Computed values

## orthorhombic Ga2AlAs3 (space group F222, orthorhombic)
r2SCAN results
cell volume: 446.6 Å³
number of atoms in the cell: 24